Simulation summary

formula & symmetry & theory & volume of the unit cell [Å³] & number of formula units Z \\
\hline
Cu4InSn2Sb & Pmm2 & r2SCAN meta-GGA & 145.6 & 1 \\